Within DFT (PBE), orthorhombic YZrFe2Co2 (Imm2) is found to have a conventional cell volume of 179.1 Å³ and a number of atoms in the cell of 12.
cubic BaPbTi2O6 (Fm-3m) was studied in PET-OMat-S (machine-learned potential), where its volume of the conventional unit cell (Z = 4) equals 512.8 Å³.
cubic TiTaRe4 (F-43m) was studied in DFT (PBEsol), where its cell volume equals 383.5 Å³ and its number of atoms in the cell equals 24.
Within DFT (PBEsol), tetragonal VMoNi8 (P4/m) is found to have a unit-cell volume (Z = 1) of 109.6 Å³.
orthorhombic SnSi3O8 (Pmmm) was studied in DFT (PBEsol), where its volume of the unit cell equals 107.8 Å³ and its number of formula units Z equals 1.
A-type Sc2O3 was studied in LDA+U, where its unit cell volume equals 52.71 Å³ and its number of formula units Z equals 1.
Within DFT (r2SCAN), CaMg2N2 (P-3m1) is found to have a unit-cell volume of 65.35 Å³ and a number of atoms in the cell of 5.
tetragonal HfZrSi2O8 (I-4m2) was studied in DFT (LDA), where its cell volume V equals 252.8 Å³, its number of atoms in the cell equals 24 and its volume per atom equals 10.53 Å³.
Zn3Al2Te6 (R3) was studied in DFT (PBEsol), where its unit cell volume (hexagonal axes) equals 971.9 Å³ and its number of atoms in the cell equals 33.
Ta3Al (P63/mmc) was studied in MACE-MPA-0 (machine-learned potential), where its unit cell volume equals 138.7 Å³ and its number of atoms in the cell equals 8.
monoclinic Zr2Ti2MoC4 (Cm) was studied in DFT (r2SCAN), where its cell volume V (Z = 2) equals 225.9 Å³ and its volume per atom equals 12.55 Å³.
Ga3Ge (Fm-3m) was studied in PET-OMat-S (machine-learned potential), where its unit-cell volume equals 309.3 Å³ and its number of atoms in the cell equals 16.